Calculated properties

## BaIn2Se4 (Fddd), In vacancy, site 32h at 0.09 0.3 0.25
r2SCAN+rVV10 with HSE06 band edges results
number of unpaired electrons in the +2 charge state: 1
number of unpaired electrons in the +1 charge state: 0.00
number of unpaired electrons in the -1 charge state: 0.00
number of unpaired electrons in the -2 charge state: 1
number of unpaired electrons in the -3 charge state: 0.00